Simulation summary

formula  symmetry  method  result
LaPdPtGa2  P4/nmm, no. 129  r²SCAN  volume of the unit cell (10 atoms) 195.7 Å³
PbCuTe2  P4/mmm, no. 123  DFT-LDA  volume of the unit cell 106.6 Å³; number of formula units Z 1
PdAg  P-6m2, no. 187  GGA-PBEsol  volume of the unit cell (Z = 1) 31.02 Å³
K2CoF6  Fm-3m, no. 225  CHGNet 0.3.0 (machine-learned potential)  volume of the unit cell 570.3 Å³; number of formula units Z 4